Cu(111) [Fm-3m]/Ba<sub>2</sub>PbO<sub>4</sub>(001) [I4/mmm] by r²SCAN+rVV10 (remark: this method failed a lab check: work of separation) → ideal work of separation (W<sub>sep</sub>) 1.09 J/m2